Calculated properties

Task: estimate the r2SCAN+rVV10 with HSE06 band edges result for the point defect P(Se) in InGeSe (R-3m, rhombohedral) (under the most favorable growth conditions for the defect).
Answer: formation energy (charge 0, Fermi level at VBM) 1.14 eV and formation energy (charge -1, Fermi level at VBM) 1.16 eV

Q: What does r2SCAN+rVV10 with HSE06 band edges give for the point defect As(Te) in Nb2SiTe4 (P21/c, monoclinic) (site 4e, (x, y, z) = (0.38, 0.52, 0.62), μ limit with the lowest defect E_form)?
A: The formation energy (charge +1, Fermi level at VBM) is 1.05 eV, the formation energy (charge 0, Fermi level at VBM) is 0.61 eV and the formation energy (charge -1, Fermi level at VBM) is 0.70 eV.

Task: estimate the r2SCAN+rVV10 with HSE06 band edges result for the point defect Li(i) in 1T-ZrSe2 (P-3m1, trigonal) (under the most favorable growth conditions for the defect).
Answer: formation energy (charge +1, Fermi level at VBM) -0.99 eV and formation energy (charge 0, Fermi level at VBM) -0.04 eV

Q: What does r2SCAN with HSE06 band edges give for O vacancy in fergusonite LaNbO4 (C2/c) (site 8f at 0.15 0.29 0.66, in the growth that favours it most) (remark: further charges may be stable)?
A: The formation energy (charge +2, Fermi level at VBM) is -5.53 eV, the formation energy (charge +1, Fermi level at VBM) is -1.88 eV and the formation energy (charge 0, Fermi level at VBM) is 1.98 eV.

Q: What does r2SCAN+rVV10 with HSE06 band edges give for the point defect H(i) in CuP2Se (Pbca, orthorhombic) (under the most favorable growth conditions for the defect)?
A: The formation energy (charge +1, Fermi level at VBM) is 0.90 eV, the formation energy (charge 0, Fermi level at VBM) is 1.86 eV and the formation energy (charge -1, Fermi level at VBM) is 2.31 eV.

Q: What does r2SCAN with HSE06 band edges give for the point defect Ba(K) in KCa4(BO3)3 (Ama2, orthorhombic) (under the most favorable growth conditions for the defect)?
A: The formation energy (charge +1, Fermi level at VBM) is -3.35 eV, the formation energy (charge 0, Fermi level at VBM) is 2.22 eV, the formation energy (charge -1, Fermi level at VBM) is 7.79 eV, the formation energy (charge -2, Fermi level at VBM) is 14.13 eV and the formation energy (charge -3, Fermi level at VBM) is 20.57 eV.

Q: What does r2SCAN with HSE06 band edges give for the point defect Si(i) in hexagonal diamond Si (P63/mmc, hexagonal) (under the most favorable growth conditions for the defect) (remark: further charges may be stable)?
A: The formation energy (charge +2, Fermi level at VBM) is 3.10 eV, the formation energy (charge +1, Fermi level at VBM) is 3.44 eV, the formation energy (charge 0, Fermi level at VBM) is 3.76 eV, the formation energy (charge -1, Fermi level at VBM) is 4.87 eV and the formation energy (charge -2, Fermi level at VBM) is 6.37 eV.

Task: estimate the r2SCAN with HSE06 band edges result for the point defect O(P) in ordered AlAs0.5P0.5 (P-4m2, tetragonal) (under the most favorable growth conditions for the defect).
Answer: formation energy (charge +1, Fermi level at VBM) 1.33 eV and formation energy (charge -1, Fermi level at VBM) 4.55 eV

Q: What does r2SCAN+rVV10 with HSE06 band edges give for the point defect O(Te) in hexagonal GaTe (P63/mmc, hexagonal) (under the most favorable growth conditions for the defect)?
A: The formation energy (charge 0, Fermi level at VBM) is 1.41 eV, the formation energy (charge -1, Fermi level at VBM) is 2.47 eV and the formation energy (charge -2, Fermi level at VBM) is 3.60 eV.

Task: estimate the r2SCAN with HSE06 band edges result for the point defect Al(Zn) in ZnGa2SiAs4 (I-42m, tetragonal) (under the most favorable growth conditions for the defect).
Answer: formation energy (charge +1, Fermi level at VBM) -0.37 eV, formation energy (charge 0, Fermi level at VBM) 1.30 eV and formation energy (charge -1, Fermi level at VBM) 3.41 eV

Q: What does r2SCAN with HSE06 band edges give for the point defect B(O) in monoclinic ZrO2 (P21/c, monoclinic) (site 4e, (x, y, z) = (0.43, 0.17, 0.66), μ limit with the lowest defect E_form) (remark: further charges may be stable)?
A: The formation energy (charge +3, Fermi level at VBM) is -6.75 eV, the formation energy (charge +2, Fermi level at VBM) is -3.02 eV, the formation energy (charge +1, Fermi level at VBM) is 0.46 eV, the formation energy (charge 0, Fermi level at VBM) is 4.76 eV, the formation energy (charge -1, Fermi level at VBM) is 9.11 eV and the formation energy (charge -2, Fermi level at VBM) is 13.81 eV.

Q: What does r2SCAN with HSE06 band edges give for the point defect Zn(Li) in Li4UO5 (I4/m, tetragonal) (under the most favorable growth conditions for the defect) (remark: further charges may be stable)?
A: The formation energy (charge +1, Fermi level at VBM) is -2.22 eV and the formation energy (charge 0, Fermi level at VBM) is 0.61 eV.

Q: What does r2SCAN with HSE06 band edges give for the point defect Ni(i) in Ca4NiO6 (R-3c, rhombohedral) (at the chemical potentials of the host's decomposition phases) (remark: further charges may be stable)?
A: The formation energy (charge +1, Fermi level at VBM) is 2.35 eV and the formation energy (charge 0, Fermi level at VBM) is 4.83 eV.

Task: estimate the r2SCAN with HSE06 band edges result for the point defect V(Te) in Li8N2Te (I41md, tetragonal) (under the most favorable growth conditions for the defect).
Answer: formation energy (charge +2, Fermi level at VBM) -2.00 eV, formation energy (charge +1, Fermi level at VBM) -1.05 eV, formation energy (charge 0, Fermi level at VBM) 0.57 eV and formation energy (charge -1, Fermi level at VBM) 3.27 eV

Task: estimate the r2SCAN with HSE06 band edges result for the point defect Se(P) in CaP (P-62m, hexagonal) (4h position, fractional coordinates 1/3, 2/3, 0.2, in the growth environment where the defect forms most easily) (remark: further charges may be stable).
Answer: formation energy (charge +1, Fermi level at VBM) 1.46 eV, formation energy (charge 0, Fermi level at VBM) 1.32 eV and formation energy (charge -1, Fermi level at VBM) 1.52 eV

Q: What does r2SCAN with HSE06 band edges give for the point defect V(Ba) in Ba3(BO3)P (P63/mmc, hexagonal) (4f site at (1/3, 2/3, 0.6), at the chemical potential limit minimizing the defect formation energy) (remark: further charges may be stable)?
A: The formation energy (charge -1, Fermi level at VBM) is 2.56 eV and the formation energy (charge -2, Fermi level at VBM) is 3.10 eV.

Q: What does r2SCAN with HSE06 band edges give for the point defect F(O) in Ba(OH)Br (Pnma, orthorhombic) (under the most favorable growth conditions for the defect)?
A: The formation energy (charge 0, Fermi level at VBM) is 3.39 eV and the formation energy (charge -1, Fermi level at VBM) is 6.57 eV.

Task: estimate the r2SCAN with HSE06 band edges result for the point defect F(O) in Na2HgO2 (I4/mmm, tetragonal) (under the most favorable growth conditions for the defect).
Answer: formation energy (charge +1, Fermi level at VBM) 0.05 eV, formation energy (charge 0, Fermi level at VBM) 1.55 eV and formation energy (charge -1, Fermi level at VBM) 3.89 eV

Task: estimate the r2SCAN with HSE06 band edges result for the point defect Ga(In) in InGa2N3 (Cmc21, orthorhombic) (at the chemical potentials of the host's decomposition phases).
Answer: formation energy (charge 0, Fermi level at VBM) 0.23 eV

Task: estimate the r2SCAN with HSE06 band edges result for the point defect As(i) in hexagonal La2O3 (P-3m1, trigonal) (under the most favorable growth conditions for the defect) (remark: further charges may be stable).
Answer: formation energy (charge +5, Fermi level at VBM) -6.33 eV, formation energy (charge +4, Fermi level at VBM) -4.76 eV, formation energy (charge +3, Fermi level at VBM) -4.13 eV, formation energy (charge +2, Fermi level at VBM) -0.85 eV, formation energy (charge +1, Fermi level at VBM) 1.75 eV and formation energy (charge 0, Fermi level at VBM) 5.18 eV

Q: What does r2SCAN with HSE06 band edges give for the point defect Mg(i) in MgCN2 (R-3m, rhombohedral) (under the most favorable growth conditions for the defect)?
A: The formation energy (charge +2, Fermi level at VBM) is -0.62 eV and the formation energy (charge +1, Fermi level at VBM) is 1.53 eV.

Task: estimate the r2SCAN with HSE06 band edges result for the point defect Be(Mg) in MgBeSi2P4 (I-4, tetragonal) (under the most favorable growth conditions for the defect).
Answer: formation energy (charge +2, Fermi level at VBM) 0.67 eV and formation energy (charge 0, Fermi level at VBM) -0.09 eV

Task: estimate the r2SCAN with HSE06 band edges result for the point defect V(S) in Tb2S3 (Pnma, orthorhombic) (Wyckoff position 4c at (0.27, 0.25, 0.2), growth conditions giving the defect its lowest formation energy) (remark: further charges may be stable; Its formation energy is below zero at every Fermi level, so either the crystal takes up this defect in bulk, or a competing phase that would limit it isn't listed).
Answer: formation energy (charge +2, Fermi level at VBM) -2.66 eV, formation energy (charge +1, Fermi level at VBM) -1.42 eV and formation energy (charge 0, Fermi level at VBM) -0.11 eV

Task: estimate the r2SCAN with HSE06 band edges result for the point defect Li(Ca) in Ca2SiS4 (Pnma, orthorhombic) (4a position (0, 0, 0), optimal growth conditions for forming this defect).
Answer: formation energy (charge +1, Fermi level at VBM) 0.86 eV, formation energy (charge 0, Fermi level at VBM) 0.98 eV and formation energy (charge -1, Fermi level at VBM) 2.08 eV

Q: What does r2SCAN with HSE06 band edges give for the point defect V(O) in MgTe2O5 (Pbcn, orthorhombic) (position 8d, fractional coordinates 0.19, 0.21, 0.18, growth limit with the lowest E_form for this defect) (remark: further charges may be stable)?
A: The formation energy (charge +2, Fermi level at VBM) is -0.85 eV, the formation energy (charge +1, Fermi level at VBM) is 0.28 eV and the formation energy (charge 0, Fermi level at VBM) is 1.39 eV.

Task: estimate the r2SCAN with HSE06 band edges result for Sn on Bi's site in Bi3(TeO6)(BO3) (P63) (in the growth that favours it most).
Answer: formation energy (charge 0, Fermi level at VBM) 2.15 eV and formation energy (charge -1, Fermi level at VBM) 4.35 eV

Q: What does r2SCAN with HSE06 band edges give for Tm on Hf's site in Hf2(CN2)N2 (P-3m1) (in equilibrium with the phases into which the crystal would decompose)?
A: The formation energy (charge -1, Fermi level at VBM) is 2.60 eV.

Task: estimate the r2SCAN+rVV10 with HSE06 band edges result for Se on S's site in Ge2P2S6 (Pc) (site 2a at 0.2 0.07 0.34, in the growth that favours it most) (remark: further charges may be stable).
Answer: formation energy (charge +2, Fermi level at VBM) -0.51 eV, formation energy (charge 0, Fermi level at VBM) 0.06 eV and formation energy (charge -2, Fermi level at VBM) 4.22 eV

Q: What does r2SCAN with HSE06 band edges give for the point defect Mg(Sn) in Mg2SnGeN4 (Pmn21, orthorhombic) (at the chemical potentials of the host's decomposition phases)?
A: The formation energy (charge +1, Fermi level at VBM) is 3.47 eV, the formation energy (charge -1, Fermi level at VBM) is 4.03 eV and the formation energy (charge -2, Fermi level at VBM) is 5.63 eV.

Q: What does r2SCAN+rVV10 with HSE06 band edges give for the point defect Cl(O) in C4H4CaO6 (C2/c, monoclinic) (Wyckoff site 8f, x = 0.1, y = 0.46, z = 0.8, chemical potentials fixed by the decomposition phases)?
A: The formation energy (charge +1, Fermi level at VBM) is -0.74 eV and the formation energy (charge 0, Fermi level at VBM) is 2.91 eV.

Task: estimate the r2SCAN+rVV10 with HSE06 band edges result for N on Se's site in Ge3SeS2 (P21/m) (in the growth that favours it most).
Answer: formation energy (charge 0, Fermi level at VBM) 1.60 eV and formation energy (charge -1, Fermi level at VBM) 1.62 eV

Q: What does r2SCAN with HSE06 band edges give for the point defect Si(Zn) in BaZn2Si2O7 (Cmcm, orthorhombic) (under the most favorable growth conditions for the defect) (remark: further charges may be stable)?
A: The formation energy (charge +2, Fermi level at VBM) is -5.21 eV and the formation energy (charge 0, Fermi level at VBM) is 3.45 eV.